Computed values

| crystal | symmetry | case | functional | remark | result |
|---|---|---|---|---|---|
| GaLaSr2O5 | Fmmm, #69 | n-type conduction | HSE06 + SOC | - | thermoelectric power (TEP) at 900 K with doping of 1e+18 per cubic centimetre -736 μV/K; thermoelectric power (TEP) at 900 K with doping of 1e+19 per cubic centimetre -538 μV/K; thermoelectric power (TEP) at 900 K with doping of 1e+20 per cubic centimetre -339 μV/K; thermoelectric power (TEP) at 900 K with doping of 1e+21 per cubic centimetre -140 μV/K |
| HgCdTe2 | Cm | electrons | HSE06 + SOC | - | thermoelectric power (TEP) at 900 K with doping of 1e+18 per cubic centimetre -227 μV/K; thermoelectric power (TEP) at 900 K with doping of 1e+19 per cubic centimetre -122 μV/K |
| Hf2Y2O5Se2 | I4/mmm, #139 | n-type conduction | HSE06 + SOC | - | thermoelectric power (TEP) at 900 K with doping of 1e+18 per cubic centimetre -626 μV/K; thermoelectric power (TEP) at 900 K with doping of 1e+19 per cubic centimetre -429 μV/K; thermoelectric power (TEP) at 900 K with doping of 1e+20 per cubic centimetre -241 μV/K; thermoelectric power (TEP) at 900 K with doping of 1e+21 per cubic centimetre -88 μV/K |
| GaSc3O6 | R-3, #148 | n-type conduction | r²SCAN + SOC | - | thermoelectric power (TEP) at 900 K with doping of 1e+18 per cubic centimetre -837 μV/K; thermoelectric power (TEP) at 900 K with doping of 1e+19 per cubic centimetre -639 μV/K; thermoelectric power (TEP) at 900 K with doping of 1e+20 per cubic centimetre -440 μV/K; thermoelectric power (TEP) at 900 K with doping of 1e+21 per cubic centimetre -244 μV/K |
| GaCdSm | P-62m, #189 | n-type conduction | r²SCAN + SOC | The undoped crystal's own electrons and holes change the coefficient by 10 μV/K or more up to 10²¹ per cm³ at 300 K, up to 10²¹ at 600 K and up to 10²¹ at 900 K, and the second set's often at heavier doping and lower temperature too. Those values hang on the overlap, and on giving electrons and holes the same relaxation time. r2SCAN can close a real gap. In the DFT code and without spin-orbit coupling, HSE06 gives these bands no gap | thermoelectric power (TEP) at 900 K with doping of 1e+18 per cubic centimetre -23 μV/K; thermoelectric power (TEP) at 900 K with doping of 1e+19 per cubic centimetre -24 μV/K; thermoelectric power (TEP) at 900 K with doping of 1e+20 per cubic centimetre -28 μV/K; thermoelectric power (TEP) at 900 K with doping of 1e+21 per cubic centimetre -46 μV/K |
| WZnN2 | P63/mmc, #194 | holes | HSE06 + SOC | - | thermoelectric power (TEP) at 900 K with doping of 1e+18 per cubic centimetre 447 μV/K; thermoelectric power (TEP) at 900 K with doping of 1e+19 per cubic centimetre 373 μV/K; thermoelectric power (TEP) at 900 K with doping of 1e+20 per cubic centimetre 189 μV/K |
| RhNb3P6O24 | R3, #146 | holes | r²SCAN + SOC | The undoped crystal's own electrons and holes change the coefficient by 10 μV/K or more up to 10¹⁸ per cm³ at 900 K, and the second set's often at heavier doping and lower temperature too. Those values hang on the gap, and on giving electrons and holes the same relaxation time. r2SCAN usually makes a gap too narrow. HSE06 gives these bands a gap of 3.23 eV; The holes are so heavy that they may hop rather than move in bands, which the calculation assumes | thermoelectric power (TEP) at 900 K with doping of 1e+18 per cubic centimetre 715 μV/K; thermoelectric power (TEP) at 900 K with doping of 1e+19 per cubic centimetre 598 μV/K; thermoelectric power (TEP) at 900 K with doping of 1e+20 per cubic centimetre 399 μV/K |
| Ca3BO3As | P63/mmc, #194 | holes | r²SCAN + SOC | - | thermoelectric power (TEP) at 900 K with doping of 1e+18 per cubic centimetre 847 μV/K; thermoelectric power (TEP) at 900 K with doping of 1e+19 per cubic centimetre 648 μV/K; thermoelectric power (TEP) at 900 K with doping of 1e+20 per cubic centimetre 451 μV/K; thermoelectric power (TEP) at 900 K with doping of 1e+21 per cubic centimetre 255 μV/K |
| In2ZnSe2S2 | P1, #1 | holes | HSE06 + SOC | - | thermoelectric power (TEP) at 900 K with doping of 1e+18 per cubic centimetre 682 μV/K; thermoelectric power (TEP) at 900 K with doping of 1e+19 per cubic centimetre 484 μV/K; thermoelectric power (TEP) at 900 K with doping of 1e+20 per cubic centimetre 295 μV/K; thermoelectric power (TEP) at 900 K with doping of 1e+21 per cubic centimetre 142 μV/K |
| IrBi2 | P21/c | electrons | r²SCAN + SOC | The undoped crystal's own electrons and holes change the coefficient by 10 μV/K or more up to 10¹⁹ per cm³ at 300 K, up to 10²⁰ at 600 K and up to 10²⁰ at 900 K, and the second set's often at heavier doping and lower temperature too. Those values, of which some even have their sign reversed, hang on the overlap, and on giving electrons and holes the same relaxation time. HSE06 gives these bands a gap of 0.07 eV | thermoelectric power (TEP) at 900 K with doping of 1e+18 per cubic centimetre -10 μV/K; thermoelectric power (TEP) at 900 K with doping of 1e+19 per cubic centimetre -16 μV/K; thermoelectric power (TEP) at 900 K with doping of 1e+20 per cubic centimetre -77 μV/K; thermoelectric power (TEP) at 900 K with doping of 1e+21 per cubic centimetre -118 μV/K |
| YAB (YAl3(BO3)4) | R32 | electrons | HSE06 + SOC | - | thermoelectric power (TEP) at 900 K with doping of 1e+18 per cubic centimetre -782 μV/K; thermoelectric power (TEP) at 900 K with doping of 1e+19 per cubic centimetre -583 μV/K; thermoelectric power (TEP) at 900 K with doping of 1e+20 per cubic centimetre -385 μV/K; thermoelectric power (TEP) at 900 K with doping of 1e+21 per cubic centimetre -183 μV/K |
| Sr2Zn3P2O14Te2 | P21/c, #14 | n-type conduction | HSE06 + SOC | - | thermoelectric power (TEP) at 900 K with doping of 1e+18 per cubic centimetre -685 μV/K; thermoelectric power (TEP) at 900 K with doping of 1e+19 per cubic centimetre -487 μV/K; thermoelectric power (TEP) at 900 K with doping of 1e+20 per cubic centimetre -291 μV/K; thermoelectric power (TEP) at 900 K with doping of 1e+21 per cubic centimetre -110 μV/K |
| ZrInCuSe2S | Cmcm, #63 | holes | r²SCAN + SOC | The undoped crystal's own electrons and holes change the coefficient by 10 μV/K or more up to 10¹⁸ per cm³ at 600 K and up to 10¹⁹ at 900 K, and the second set's often at heavier doping and lower temperature too. Those values hang on the gap, and on giving electrons and holes the same relaxation time. r2SCAN usually makes a gap too narrow. HSE06 gives these bands a gap of 0.79 eV | thermoelectric power (TEP) at 900 K with doping of 1e+18 per cubic centimetre 29 μV/K; thermoelectric power (TEP) at 900 K with doping of 1e+19 per cubic centimetre 193 μV/K; thermoelectric power (TEP) at 900 K with doping of 1e+20 per cubic centimetre 233 μV/K; thermoelectric power (TEP) at 900 K with doping of 1e+21 per cubic centimetre 108 μV/K |
| CsCl-type AlIr | - | holes | HSE06 + SOC | - | thermoelectric power (TEP) at 900 K with doping of 1e+18 per cubic centimetre -8 μV/K; thermoelectric power (TEP) at 900 K with doping of 1e+19 per cubic centimetre -8 μV/K; thermoelectric power (TEP) at 900 K with doping of 1e+20 per cubic centimetre -8 μV/K; thermoelectric power (TEP) at 900 K with doping of 1e+21 per cubic centimetre -4 μV/K |
| holmium aluminum borate (HoAl3(BO3)4) | R32, #155 | n-type conduction | r²SCAN + SOC | - | thermoelectric power (TEP) at 900 K with doping of 1e+18 per cubic centimetre -782 μV/K; thermoelectric power (TEP) at 900 K with doping of 1e+19 per cubic centimetre -583 μV/K; thermoelectric power (TEP) at 900 K with doping of 1e+20 per cubic centimetre -384 μV/K; thermoelectric power (TEP) at 900 K with doping of 1e+21 per cubic centimetre -182 μV/K |
| AgSbTeO6 | P-31c, #163 | holes | r²SCAN + SOC | The undoped crystal's own electrons and holes change the coefficient by 10 μV/K or more up to 10¹⁸ per cm³ at 600 K and up to 10²⁰ at 900 K, and the second set's often at heavier doping and lower temperature too. Those values, of which some even have their sign reversed, hang on the gap, and on giving electrons and holes the same relaxation time. r2SCAN usually makes a gap too narrow. HSE06 gives these bands a gap of 1.85 eV | thermoelectric power (TEP) at 900 K with doping of 1e+18 per cubic centimetre -246 μV/K; thermoelectric power (TEP) at 900 K with doping of 1e+20 per cubic centimetre 418 μV/K; thermoelectric power (TEP) at 900 K with doping of 1e+21 per cubic centimetre 236 μV/K |